When La2MgTiO6 [Pmma] is calculated with HSE06, the calculated Eg is 4.50 eV. In experiments on unstrained AgCd (Pm-3m), the band gap is 0 eV (metallic, no gap). We ran LDA on beta′-AgCd (uniaxial [111] strain of -2.4%) and found that its calculated Eg is 0.00 eV. When Sc2S3 (Fddd) is measured, the band gap is 2.8 eV. We ran r2SCAN+rVV10 on Sc₂S₃ [I4₁/amd, no. 141] (spin polarisation off) and found that its calculated Eg is 1.54 eV. When Li₂YBiI₆ [P2₁/m, no. 11] is calculated with HSE06, the calculated Eg is 1.68 eV.